{"compound": "Fd-3m Ge(100) on F-43m CdSe(100)", "method": "r2SCAN+rVV10 with HSE06 band edges", "VBO (Ge − CdSe) [eV]": 1.56, "CBO (Ge − CdSe) [eV]": 0.84, "observed": "the interface of Ge with CdSe: valence band offset = 1.3 eV (Ge's edge is the higher, amorphous Ge on cleaved CdSe, staggered gaps, photoemission), conduction band offset = 0.23 eV (in size, amorphous Ge on cleaved CdSe, staggered gaps, photoemission)"}